We ran PET-OMAD-S+D3(BJ) (machine-learned potential) on Mg6ZrS8 [Fm-3m] and found that its unit-cell volume is 1066 Å³ and its number of atoms in the cell is 60.
When Al5As2Sb3 [R-3m] is calculated with r2SCAN, the unit-cell volume (hexagonal axes) is 639.0 Å³, the number of atoms in the cell is 30 and the volume per atom is 21.30 Å³.
When HgTiNSb [P3m1] is calculated with PBE, the unit-cell volume (4 atoms) is 97.83 Å³ and the volume per atom is 24.46 Å³.
When CoFeS2 [R3m] is calculated with r2SCAN, the unit-cell volume (hexagonal axes, Z = 3) is 219.2 Å³.
When SrNiRhGa2 [P4/nmm] is calculated with LDA, the unit-cell volume is 172.1 Å³ and the number of atoms in the cell is 10.
When rutile zinc difluoride is calculated with PET-OMAD-S (machine-learned potential), the unit-cell volume is 69.76 Å³, the number of atoms in the cell is 6 and the volume per atom is 11.63 Å³.
We ran r2SCAN on TiRuFeAl [F-43m] and found that its unit-cell volume (Z = 4) is 211.9 Å³.
When In2NP [R3m] is calculated with PBE, the unit-cell volume (hexagonal axes) is 502.8 Å³, the number of atoms in the cell is 24 and the volume per atom is 20.95 Å³.
We ran r2SCAN+rVV10 on Sn2MoO4 [P1] and found that its unit-cell volume is 754.3 Å³, its number of formula units Z is 6 and its volume per atom is 17.96 Å³.
We ran r2SCAN on Sc5Se4S [Immm] and found that its unit-cell volume is 396.2 Å³, its number of atoms in the cell is 20 and its volume per atom is 19.81 Å³.
We ran r2SCAN+SOC on Nb3Ru [Immm] and found that its unit-cell volume (8 atoms) is 134.3 Å³.
When Ce2FeRu3 [R-3m] is calculated with r2SCAN+rVV10, the unit-cell volume (hexagonal axes) is 310.7 Å³ and the number of atoms in the cell is 18.